First-principles data

## Pm-3m PrMg(111) on Fm-3m Al(111), fit 4
r2SCAN+rVV10 results
work of separation W_sep: 1.99 J m⁻²
shortest film–substrate distance: 2.76 Å
work function of PrMg minus that of Al: -1.52 eV

## RbMgP (P4/nmm)
PET-OMAD-S (machine-learned potential) results
remark: without LO-TO splitting
highest optical phonon frequency at Γ: 328 cm-1

## paracostibite CoSbS, CB electrons
r2SCAN + SOC results
remark: The undoped crystal's own electrons and holes change the coefficient by 10 μV/K or more up to 10¹⁸ per cm³ at 600 K and up to 10²⁰ at 900 K, and the second set's often at heavier doping and lower temperature too. Those values hang on the gap, and on giving electrons and holes the same relaxation time. r2SCAN usually makes a gap too narrow. HSE06 gives these bands a gap of 1.32 eV
(PF/τ)_max (300 K): 15 ×10¹⁰ W/(m K² s)
(PF/τ)_max (600 K): 40 ×10¹⁰ W/(m K² s)
(PF/τ)_max (900 K): 56 ×10¹⁰ W/(m K² s)

## PbCo(SO4)2 (C2/m)
r2SCAN+U results
total magnetic moment per atom: 0.00 μ_B/atom

## Sr2MgNbO6 (No. 225)
DFT (r2SCAN) results
Sr 4d projected DOS at the Fermi level (states/eV per Sr atom): 0.032
Nb 4d projected DOS at the Fermi level (states/eV per Nb atom): 0.007
O 2p projected DOS at the Fermi level (states/eV per O atom): 0.51

## amorphous AlBaZrSiOx (Al:Ba:Zr:Si = 39:25:20:16)
r2SCAN+rVV10 results
remark: a learned potential made the glass
high-frequency dielectric constant: 3.12
zero-frequency dielectric constant: 11.1

## ullmannite-type PdSbS
DFT (r2SCAN) results
remark: without LO-TO splitting
highest optical phonon frequency at Γ: 288 cm-1

## Na5InC12(BH4)2 (No. 156)
r2SCAN+rVV10 results
bulk modulus B0: 70 GPa